Q: What does r2SCAN meta-GGA give for PdCaTe (P6₃/mmc)?
A: The calculated band gap is 0.00 eV.

Q: What does r2SCAN meta-GGA give for quaternary Heusler AlCoFeV (F-43m)?
A: The calculated band gap is 0.00 eV.

Q: What does r2SCAN+rVV10 give for HfAg₃Y₃Se₈ (R-3m)?
A: The calculated band gap is 1.53 eV.

Q: What does HSE06+D3 give for Sr3Co2O5Br2 (C2)?
A: The calculated band gap is 3.07 eV.

Q: What does HSE06 hybrid DFT give for C₈H₂₄Cl₂N₄ (P2₁/c)?
A: The calculated band gap is 6.77 eV.

Task: estimate the HSE06 hybrid DFT result for CaAl₂O₇B₂ (R-3c).
Answer: calculated band gap 6.59 eV

Q: What does GW (G0W0@PBE) give for ordered Mg₀.₅Hg₀.₅O (R-3m) (pressurized to 4 GPa)?
A: The calculated band gap is 2.80 eV.

Q: What does HSE06 hybrid DFT give for Os₂Mn₂YLaP₄ (C222)?
A: The calculated band gap is 0.00 eV.

Q: What does r2SCAN+rVV10 give for Co₂FeB₄ (Immm)?
A: The calculated band gap is 0.00 eV.

Task: estimate the r2SCAN meta-GGA result for Ti₄SiO (P2/m).
Answer: calculated band gap 0.00 eV

Q: What does HSE06 hybrid DFT give for Co₄TiZr₂As₄ (Pm)?
A: The calculated band gap is 0.00 eV.

Task: estimate the HSE06 hybrid DFT result for Fe₂Cs₃Cl₉ (P6₃/mmc).
Answer: calculated band gap 3.15 eV

Task: estimate the HSE06 hybrid DFT result for Ce3AlVS7 (P63).
Answer: calculated band gap 2.52 eV

Measurements on Na2Ti6O13 (C2/m) find a band gap of 3.5 eV (powder).
Task: estimate the HISS result for sodium hexatitanate (Na₂Ti₆O₁₃) (C2/m) (r²SCAN-relaxed geometry).
Answer: calculated band gap 5.41 eV

Task: estimate the HSE06 hybrid DFT result for Ti₂SnPb₃O₉ (P4/mmm) (pressurized to 1.5 GPa).
Answer: calculated band gap 2.89 eV

Task: estimate the HSE06 hybrid DFT result for Sn2TeSe (Pmc21).
Answer: calculated band gap 0.83 eV

Task: estimate the HSE06 hybrid DFT result for NiTeO₂ (R-3m).
Answer: calculated band gap 0.00 eV

Task: estimate the HSE06+D3(BJ) result for TiNbS₄ (P-1).
Answer: calculated band gap 0.00 eV

Task: estimate the DD-r2SCANH+SOC result for Hf2SnS2Se4 (P3m1) (-1% uniaxial strain along [11-20]).
Answer: calculated band gap 1.01 eV

In the lab, Al3Th (P63/mmc) shows a band gap of 0 eV (a metal, no gap).
Task: estimate the r2SCAN meta-GGA result for Al₃Th (P6₃/mmc).
Answer: calculated band gap 0.00 eV

Q: What does HSE06 hybrid DFT give for IrZnRa₂O₆ (Fm-3m)?
A: The calculated band gap is 1.83 eV.

Task: estimate the HSE06 hybrid DFT result for TiMgTe₂ (P6₃/mmc).
Answer: calculated band gap 0.18 eV

Q: What does HSE06 hybrid DFT give for GaCuGe₁₃Si₁₇ (Pm)?
A: The calculated band gap is 0.00 eV.

Task: estimate the LDA (VWN) result for Sn3TeS2Se3 (P3m1) (on the lattice of Pt3TeS2Se3).
Answer: calculated band gap 0.00 eV

Q: What does HSE06 hybrid DFT give for Pu₄Al₄O₁₁ (Pm)?
A: The calculated band gap is 1.21 eV.

Task: estimate the DFT-LDA result for Al₂GaPAs₂ (I-4m2) (+2% axial strain in the [001] direction).
Answer: calculated band gap 1.27 eV

Task: estimate the HSE06 hybrid DFT result for Fe₃As₂O₈ (P-1).
Answer: calculated band gap 2.36 eV

Q: What does N12 give for ZnCd₃S₂Te₂ (R3m)?
A: The calculated band gap is 0.20 eV.

In experiments on Ge2Se3 (amorphous), the optical gap is 1.8 eV.
Task: estimate the HSE06 hybrid DFT result for Ge₂Se₃ (Pnma).
Answer: calculated band gap 0.35 eV

Q: What does HSE06 hybrid DFT give for Ga₂Cu₂SeTe₃ (Cm)?
A: The calculated band gap is 0.57 eV.

Q: What does r2SCAN meta-GGA give for In₂Co₃Ge₂ (Immm)?
A: The calculated band gap is 0.00 eV.

Q: What does HSE06 hybrid DFT give for Ga₁₅CaSb₁₅Te (R3m)?
A: The calculated band gap is 0.72 eV.